Simulation summary

We ran r2SCAN on BaSc2Te4 [No. 66] and found that its unit cell volume is 1111 Å³, its number of atoms in the cell is 28 and its volume per atom is 39.67 Å³.
We ran r2SCAN+rVV10 on Bi2IrVTe6 [Pmn21] and found that its unit cell volume is 580.2 Å³ and its number of formula units Z is 2.
We ran r2SCAN on TbIr2B2 [Fddd] and found that its unit cell volume (40 atoms) is 582.8 Å³.
When MoNbS2Se2 [No. 6] is calculated with PBE+D3(BJ), the unit cell volume is 228.8 Å³ and the number of atoms in the cell is 12.
We ran PET-MAD-S 1.6 (machine-learned potential) on Au4Pd2Ti [No. 12] and found that its unit cell volume is 230.1 Å³ and its number of formula units Z is 2.
When PbS [No. 63] is calculated with HSE06+D3, the unit cell volume (8 atoms) is 196.8 Å³ and the volume per atom is 24.60 Å³.
We ran r2SCAN on Mg2TiAl [F222] and found that its unit cell volume (Z = 4) is 306.8 Å³.
We ran r2SCAN+U on Br6ReV [No. 148] and found that its unit cell volume (hexagonal axes, Z = 3) is 637.2 Å³.
When Al2NiTi [No. 123] is calculated with mBEEF, the unit cell volume (Z = 1) is 55.36 Å³ and the volume per atom is 13.84 Å³.
We ran r2SCAN+U+rVV10 on AgCl8Mn3 [No. 12] and found that its unit cell volume (Z = 2) is 548.9 Å³.
We ran r2SCAN+U on FeInO4Zn [No. 91] and found that its unit cell volume (28 atoms) is 325.4 Å³ and its volume per atom is 11.62 Å³.
We ran r2SCAN on CuHf2Zr [No. 123] and found that its unit cell volume (Z = 1) is 78.72 Å³.
We ran r2SCAN on CaHfNaNbO6 [No. 216] and found that its unit cell volume (40 atoms) is 516.2 Å³ and its volume per atom is 12.90 Å³.
When Al4Cu7Zr4 [No. 6] is calculated with r2SCAN, the unit cell volume (15 atoms) is 238.7 Å³.
When TiMnFe4Si2 [P4/mmm] is calculated with r2SCAN, the unit cell volume (8 atoms) is 87.84 Å³.
We ran r2SCAN+rVV10 on MnS2 [C2/m] and found that its unit cell volume (6 atoms) is 110.9 Å³.
When F7SnY [No. 4] is calculated with r2SCAN0, the unit cell volume is 265.9 Å³, the number of formula units Z is 2 and the volume per atom is 14.77 Å³.
When Ta5WCo4 [P4/mmm] is calculated with SevenNet-l3i5 (machine-learned potential), the unit cell volume is 149.7 Å³ and the number of atoms in the cell is 10.
We ran optPBE-vdW on Al2Cu2Se5Zn [No. 8] and found that its unit cell volume is 457.8 Å³, its number of formula units Z is 2 and its volume per atom is 22.89 Å³.
When MgO6V2 [No. 12] is calculated with PET-MAD-S 1.6 (machine-learned potential) (remark: doubtful: the cells may differ in a second way, such as a distortion that only some of them made, so their differences needn't come from the stated change), the unit cell volume (18 atoms) is 238.4 Å³ and the volume per atom is 13.24 Å³.
We ran PET-OMat-S (machine-learned potential) on AsBiSb6 [No. 160] and found that its unit cell volume (hexagonal axes, 24 atoms) is 773.2 Å³.
We ran r2SCAN on MoN3W2 [No. 99] and found that its unit cell volume is 206.6 Å³ and its number of formula units Z is 3.
We ran PBEsol on BiNY2 [No. 129] and found that its unit cell volume is 181.3 Å³ and its number of atoms in the cell is 8.
We ran MACE-MPA-0 (machine-learned potential) on N5Ta4 [No. 87] and found that its unit cell volume is 203.6 Å³, its number of formula units Z is 2 and its volume per atom is 11.31 Å³.